Computed values

Y5Ir4Si14 [P2_1/c] was studied in r2SCAN, where its resistivity times mean free path along worst axis equals 53.0 ×10⁻¹⁶ Ω m².
Within r2SCAN, Sr3Pd3Cu2 [Cmcm] is found to have a resistivity times mean free path along worst axis of 27.7 ×10⁻¹⁶ Ω m².
Within r2SCAN, Cu6ZnIn [Pmm2] is found to have a resistivity times mean free path along worst axis of 9.78 ×10⁻¹⁶ Ω m².
HfNiCuAl [P6_3mc] was studied in r2SCAN, where its resistivity times mean free path along worst axis equals 23.6 ×10⁻¹⁶ Ω m².
YSc6Zr [P-6m2] was studied in r2SCAN, where its resistivity times mean free path along worst axis equals 37.8 ×10⁻¹⁶ Ω m² and its spin polarisation of current equals -41 %.
Sc2Mn5AlB2 [P4/mbm] was studied in r2SCAN, where its resistivity times mean free path along worst axis equals 30.3 ×10⁻¹⁶ Ω m² and its spin polarisation of current equals 57 %.
ordered YIn0.5Ga1.5 [Fmmm] was studied in r2SCAN, where its resistivity times mean free path along worst axis equals 22.2 ×10⁻¹⁶ Ω m².
PaSn4S7 [Cm] was studied in r²SCAN+rVV10, where its resistivity times mean free path along worst axis equals 255 ×10⁻¹⁶ Ω m².
Within r2SCAN, Sc8Fe2Pt [C2/m] is found to have a resistivity times mean free path along worst axis of 68.8 ×10⁻¹⁶ Ω m².
Cu2HfIn [P6_3/mmc] was studied in r2SCAN, where its resistivity times mean free path along worst axis equals 22.8 ×10⁻¹⁶ Ω m².
Y2FeCoSi2 [P-4m2] was studied in r2SCAN, where its resistivity times mean free path along worst axis equals 26.5 ×10⁻¹⁶ Ω m² and its spin polarisation of current equals -8 %.
YbMgGa4 [P-6m2] was studied in r2SCAN, where its resistivity times mean free path along worst axis equals 55.6 ×10⁻¹⁶ Ω m².
HfZn2Al [P4/mmm] was studied in r2SCAN, where its resistivity times mean free path along worst axis equals 17.9 ×10⁻¹⁶ Ω m².
PtTe2 (platinum ditelluride) [P6_3mc] was studied in r²SCAN+rVV10, where its resistivity times mean free path along worst axis equals 45.5 ×10⁻¹⁶ Ω m².
Ti6AlP2 [P-62m] was studied in r2SCAN, where its resistivity times mean free path along worst axis equals 43.3 ×10⁻¹⁶ Ω m².
Within r2SCAN, LaNi2Si [R-3m] is found to have a resistivity times mean free path along worst axis of 25.7 ×10⁻¹⁶ Ω m².